Computed values

r²SCAN+rVV10 run on Pb2SeF2 (I4/mmm) finished: unit cell volume (10 atoms) = 203.0 Å³
BEEF-vdW run on Hg2Mg4SeTe5 (P3m1) finished: cell volume V = 415.3 Å³, number of atoms in the cell = 12
HSE06 run on iridium mononitride (IrN) (F-43m) finished: conventional cell volume = 97.05 Å³, number of formula units Z = 4
r2SCAN run on Ba2MnO3 (Pnma) finished: volume of the conventional unit cell = 420.5 Å³, number of formula units Z = 4, volume per atom = 17.52 Å³
r2SCAN run on Sc6NiTe2 (P-62m) finished: unit cell volume = 194.9 Å³, number of atoms in the cell = 9
PBE+D3 run on AlBP2 (R3m) finished: unit-cell volume (hexagonal axes, 12 atoms) = 191.0 Å³
LDA run on thallium(III) oxide (Tl2O3) (R-3c) finished: unit cell volume (hexagonal axes) = 425.0 Å³, number of atoms in the cell = 30
r²SCAN+U run on FeCr(BO3)2 (R-3) finished: unit cell volume (hexagonal axes, 30 atoms) = 264.9 Å³
r2SCAN run on Ba2GdInTe5 (Cmc21) finished: unit cell volume (Z = 4) = 1347 Å³
r2SCAN run on Ag4HF3 (Pm-3m) finished: cell volume V = 113.5 Å³, number of formula units Z = 1, volume per atom = 14.19 Å³
PBEsol run on Cr2MoO9 (Cmmm) finished: unit-cell volume = 319.8 Å³, number of formula units Z = 2
r2SCAN run on Ti4GeSi7 (P-1) finished: cell volume V = 345.8 Å³, number of formula units Z = 2
PET-MAD-S 1.6 (machine-learned potential) run on AgNa2BiBr6 (R3) finished: unit cell volume (hexagonal axes, 30 atoms) = 919.1 Å³
AM05 run on FeP3O7 (C2221) (remark: not the ground state; doubtful) finished: unit cell volume (44 atoms) = 433.6 Å³
vdW-DF3-opt1 run on HfRuSn (F-43m) finished: volume of the unit cell = 248.2 Å³, number of formula units Z = 4, volume per atom = 20.69 Å³
HSE06 run on Lu2AuCu (Pmc21) finished: volume of the unit cell = 175.2 Å³, number of atoms in the cell = 8